## orthorhombic YNiRh2Si2 in Imma
r²SCAN results
resistivity times mean free path along worst axis: 27.1 ×10⁻¹⁶ Ω m²